With DFT (r2SCAN), we obtain for thallium zirconium oxide (Tl2ZrO3) in No. 11 (remark: the crystal is unstable) an energy liberated by reaction with solid Al of 5.86 eV per Al atom.
Calculations on rubidium technetium fluoride (Rb6TcF12) in No. 2 with DFT (r2SCAN) yield a theoretical band-gap energy of 0.00 eV.
Calculations on rubidium lead manganese iodide (RbPbMn2I8) in No. 147 with r2SCAN+U+rVV10 yield a principal EFG component Vzz at the Rb site of 0.01 ×10²¹ V/m², a principal EFG component Vzz at the Pb site of -1.59 ×10²¹ V/m², a η of the EFG at Pb of 0.00, a principal EFG component Vzz at the Mn site of -0.41 ×10²¹ V/m², a η of the EFG at Mn of 0.00 and a magnitude of CQ(Mn) of 3.30 MHz.
Calculations on C10H14Cl6N4Sn in No. 2 with r2SCAN+rVV10 shifted to the HSE06 gap yield a n(0) of 1.79, an ε∞ of 3.20, an index of refraction at 589 nm of 1.84, an optical birefringence (λ → ∞) of 0.296, a Δn(589 nm) of 0.339 and an Abbe number Vd of 23.
With r2SCAN+rVV10, we obtain for Cs4HI2Br in No. 10 an E_hull of 61 meV per atom, a crystal binding energy relative to isolated atoms of 2.66 eV atom⁻¹, a density ρ of 3.73 g cm⁻³ and a formation energy with SOC of -1.423 eV atom⁻¹.
Calculations on ScZrRuZn intermetallic in No. 99 with DFT (r2SCAN) yield a per-atom electron population of the occupied Sc(3d) states of 1.9, a mean energy of the filled scandium 3d states measured from the Fermi level of -1.87 eV, a per-atom electron population of the occupied Zr(4d) states of 3.2, a mean energy of the filled zirconium 4d states measured from the Fermi level of -2.26 eV, a per-atom electron population of the occupied Ru(4d) states of 7.4 and a mean energy of the filled ruthenium 4d states measured from the Fermi level of -2.44 eV.
With DFT (r2SCAN), we obtain for RhPSe in No. 198 a temperature derivative of the conduction band minimum energy at 300 K without thermal expansion of -0.13 meV/K, a conduction band edge shift due to zero-point motion in a fixed cell of -26 meV and a CB edge energy shift ΔEc at 300 K excluding lattice expansion of -49 meV.
Calculations on calcium zirconium lead oxide (CaZrPb2O6) in No. 216 with SevenNet-l3i5 (machine-learned potential) yield an average volume per atom of 15.1 Å3/atom.